Simulation summary

Task: estimate the r2SCAN+U result for Sr$_{2}$FePdO$_{6}$ in R-3.
Answer: mean onsite force constant of the strontium atoms 94 N/m, mean onsite force constant of the iron atoms 181 N/m, mean onsite force constant of the palladium atoms 487 N/m and mean onsite force constant of the oxygen atoms 141 N/m

Q: What does vdW-DF2 give for Cu$_{2}$HgSnS$_{3}$Se in Cm?
A: The volume is 25.2 Å3/atom.

Q: What does r2SCAN meta-GGA give for a (100) slab of BaMgO$_{2}$ in P4/nmm (9.8 Å thick layer)?
A: The surface energy is 1.01 J/m2.

Task: estimate the r2SCAN+rVV10 result for chalcopyrite AgInTe$_{2}$ (001)/tetragonal HgCdTe$_{2}$ (001) [zincblende (100)].
Answer: ideal work of separation 1.37 J/m2, minimum distance across the interface 2.78 Å and interface dipole barrier -0.07 eV

Q: What does r2SCAN meta-GGA give for NiPdCu$_{2}$ in P4/mmm?
A: The Pd quadrupolar coupling constant C$_{Q}$ (absolute value) is 48.8 MHz, the highest-frequency Pd NQR line is 14.5 MHz, the zz component of the Cu electric-field-gradient tensor in its principal axis system is 1.35 ×10²¹ V/m², the asymmetry parameter of the electric field gradient at Cu is 0.58, the Cu quadrupolar coupling constant C$_{Q}$ (absolute value) is 7.17 MHz and the highest-frequency Cu NQR line is 3.78 MHz.

Q: What does r2SCAN meta-GGA give for Tm$_{2}$MgGe$_{2}$ in P4/mbm?
A: The σ$_{abs}$/V for a small spherical nanoparticle in water at λ = 400–700 nm is 11 μm²/μm³ and the σ$_{abs}$/V for a small spherical nanoparticle in water at λ = 700–1350 nm is 5.2 μm²/μm³.

Q: What does r2SCAN meta-GGA give for YGe$_{3}$N$_{5}$ in Pna2$_{1}$?
A: The enthalpy of formation is -0.51 eV per atom.

Task: estimate the r2SCAN+SOC result for Co6NiRh in Amm2.
Answer: spin magnetization μ₀M 1.70 T

Q: What does DFT-LDA give for a (100) slab of Ni$_{3}$Sn$_{2}$Sb in Cmcm (17.7 Å thick layer) (remark: doubtful: it includes the strain energy of another functional's geometry)?
A: The surface energy is 1.50 J/m2.

Task: estimate the PET-OMat-S (machine-learned potential) result for FePt$_{4}$Ni$_{4}$ in I4/mmm.
Answer: volume 13.2 Å3/atom

Q: What does r2SCAN meta-GGA give for Ti$_{5}$Mn$_{4}$Pt in P4/mmm?
A: The enthalpy of formation is -0.33 eV per atom.

Q: What does DFT (PBEsol) give for WSiO4 in I41md?
A: The volume is 9.4 Å3/atom.

Task: estimate the r2SCAN meta-GGA result for Ca$_{2}$Zn$_{4}$SnGe$_{3}$ in P-4m2.
Answer: product of resistivity and electron mean free path along the least favourable axis 173 ×10⁻¹⁶ Ω m²

Task: estimate the a dielectric-dependent hybrid+SOC result for the interface of AgNbO$_{3}$ with CaZrO$_{3}$, coherently strained to (001)-oriented CaZrO$_{3}$.
Answer: band offset VBM(first layer) − VBM(second layer) 1.309 eV, calculated bandgap of the first layer 2.230 eV and calculated bandgap of the second layer 6.155 eV

Task: estimate the r2SCAN meta-GGA result for Li$_{3}$Pd$_{4}$Ge in I4/mmm.
Answer: 450 nm reflectance 56 %, 550 nm reflectance 61 %, 633 nm reflectance 59 % and 650 nm reflectance 61 %

Task: estimate the HSE06 hybrid DFT result for diffusion of interstitial Fe in wurtzite gallium nitride in P6$_{3}$mc (+2 charge state, unpaired electrons: 4).
Answer: migration barrier in the (0 0 1) plane 1.03 eV